Computed values

We ran PBE+U on Li2CoNiO4 (space group Imma) and found that its conventional cell volume is 269.4 Å³ and its number of atoms in the cell is 32.

We ran vdW-DF2 on LaNi12B6 (space group Cmc21) and found that its conventional cell volume (Z = 4) is 848.2 Å³.

We ran RPBE+D3 on GaBNP (space group P-6m2) and found that its cell volume is 62.03 Å³, its number of formula units Z is 1 and its volume per atom is 15.51 Å³.

We ran r2SCAN+rVV10 on MgCo2In (space group Fm-3m) and found that its cell volume V is 220.4 Å³ and its number of atoms in the cell is 16.

We ran r2SCAN+U on MnFe2O2F4 (space group P-421m) and found that its unit cell volume (36 atoms) is 416.9 Å³ and its volume per atom is 11.58 Å³.

When CsCl-type CsBr (space group Pm-3m) is calculated with LDA, the volume of the unit cell is 70.51 Å³ and the number of atoms in the cell is 2.

We ran SevenNet-l3i5 (machine-learned potential) on Cs2O6BrCl (space group Cm) and found that its cell volume V is 438.5 Å³ and its number of formula units Z is 2.

When NiSn3 (space group P63/m) is calculated with PBEsol, the unit cell volume (8 atoms) is 170.7 Å³ and the volume per atom is 21.33 Å³.

When AgAl (space group Cmcm) is calculated with r2SCAN, the conventional cell volume is 133.6 Å³, the number of formula units Z is 4 and the volume per atom is 16.70 Å³.

When rock-salt MgTe is calculated with r2SCAN, the cell volume is 210.6 Å³, the number of atoms in the cell is 8 and the volume per atom is 26.32 Å³.

We ran PBEsol on Pb2NbTiO6 (space group P4/mmm) and found that its cell volume (10 atoms) is 126.6 Å³.

When Y2ThSbO4 (space group P4/mmm) is calculated with r2SCAN+rVV10, the unit cell volume (Z = 1) is 141.6 Å³ and the volume per atom is 17.70 Å³.